DFT results

| Crystal | Symmetry | Method | Result |
|---|---|---|---|
| AlInN2 | Pmn2_1, #31 | PET-MAD-S 1.6 (machine-learned potential) | cell volume V 101.8 Å³; number of formula units Z 2; volume per atom 12.72 Å³ |
| PtCo2NaGeO8 | C2/m, #12 | r2SCAN | cell volume (26 atoms) 321.6 Å³ |